With PET-MAD-S 1.6 (machine-learned potential), we obtain for Sc2AlN3 (No. 71) a unit cell volume of 124.2 Å³, a number of atoms in the cell of 12 and a volume per atom of 10.35 Å³. With DFT-r2SCAN, we obtain for Ca6Ag5Al (No. 71) a unit cell volume (24 atoms) of 604.1 Å³ and a volume per atom of 25.17 Å³. With DFT-r2SCAN, we obtain for Li3Co2Si2 (No. 166) a unit-cell volume (hexagonal axes) of 246.8 Å³ and a number of formula units Z of 3. Calculations on Cs3YBi2Se6 (No. 12) with r2SCAN+rVV10 yield a conventional cell volume (Z = 2) of 793.2 Å³. With r2SCAN+rVV10, we obtain for Ba8IrO2 (No. 12) a volume of the unit cell of 1062 Å³ and a number of formula units Z of 2. With DFT-PBE, we obtain for TaMo2Cu2Al6 (No. 8) a unit cell volume (Z = 2) of 330.8 Å³. With r2SCAN+rVV10, we obtain for CdAlSbSe (No. 160) a unit cell volume (hexagonal axes) of 343.6 Å³, a number of atoms in the cell of 12 and a volume per atom of 28.63 Å³. With DFT-PBEsol, we obtain for ThSbTe (No. 129) a unit cell volume (Z = 2) of 173.2 Å³ and a volume per atom of 28.87 Å³. Calculations on Ag2HfCl6 (No. 148) with r2SCAN+D3(BJ) yield a conventional cell volume (hexagonal axes) of 644.3 Å³ and a number of atoms in the cell of 27. Calculations on VCu (P4/nmm) with DFT-r2SCAN yield a cell volume of 50.52 Å³ and a number of formula units Z of 2. With DFT-r2SCAN, we obtain for PuZn3As3 (R-3) a unit-cell volume (hexagonal axes, Z = 6) of 915.2 Å³. Calculations on MgZrCo (No. 63) with vdW-DF3-opt1 yield a unit cell volume (12 atoms) of 216.4 Å³. Calculations on PbGa2H2 (No. 164) with PET-OMat-S (machine-learned potential) yield a unit cell volume (5 atoms) of 81.35 Å³. With DFT-r2SCAN, we obtain for YAgScGaO5 (No. 157) a unit cell volume of 355.1 Å³ and a number of atoms in the cell of 27. With DFT-PBEsol, we obtain for AlVO4 (Cmcm) a volume of the conventional unit cell (Z = 4) of 258.9 Å³ and a volume per atom of 10.79 Å³. Calculations on BaPt2Ni (No. 166) with MACE-MPA-0 (machine-learned potential) yield a unit cell volume (hexagonal axes) of 282.1 Å³ and a number of formula units Z of 3. Calculations on B3AlN3As (No. 25) with GFN1-xTB (tight binding) yield a conventional cell volume (Z = 1) of 78.49 Å³. With PET-MAD-S 1.6 (machine-learned potential), we obtain for NaLi3Sr2Te4 (No. 8) a volume of the unit cell of 603.6 Å³ and a number of atoms in the cell of 20. Calculations on WTaTiC3 (No. 174) with BEEF-vdW yield a unit cell volume of 66.19 Å³ and a number of atoms in the cell of 6. With DFT-r2SCAN, we obtain for ThP (Fm-3m) a volume of the unit cell (Z = 4) of 202.1 Å³. Calculations on MgZnSi2O6 (No. 15) with DFT-PBEsol yield a cell volume of 438.0 Å³ and a number of atoms in the cell of 40. Calculations on zirconium monogermanide (No. 63) with DFT-r2SCAN yield a unit cell volume of 150.1 Å³ and a number of atoms in the cell of 8. With DFT-r2SCAN, we obtain for TaAu2 (No. 139) a unit cell volume (6 atoms) of 103.7 Å³. With DFT-HSE06, we obtain for Sc2AgGa3 (No. 25) a unit cell volume (Z = 1) of 109.1 Å³. Calculations on mercuric sulfide (No. 5) with r2SCAN+D3(BJ) yield a volume of the conventional unit cell (Z = 6) of 288.8 Å³ and a volume per atom of 24.06 Å³. With DFT-r2SCAN, we obtain for NaMgZnAlS4 (No. 82) a conventional cell volume (Z = 2) of 351.0 Å³. With PET-MAD-S 1.6 (machine-learned potential), we obtain for HfZrAg8 (No. 12) a cell volume of 362.4 Å³ and a number of atoms in the cell of 20. Calculations on Re2FeCu (Pmm2) with DFT-PBE yield a cell volume V of 53.52 Å³ and a number of atoms in the cell of 4. Calculations on antifluorite potassium selenide with DFT-r2SCAN yield a unit-cell volume (Z = 4) of 453.7 Å³. With BEEF-vdW, we obtain for Al2NP (No. 160) a cell volume V (hexagonal axes) of 183.7 Å³ and a number of formula units Z of 3. With DFT-PBE, we obtain for PtPdMg2 (C2/m) a cell volume V (8 atoms) of 133.1 Å³. Calculations on Sc3AsTe2 (C2/c) with DFT-r2SCAN yield a volume of the unit cell (24 atoms) of 571.7 Å³.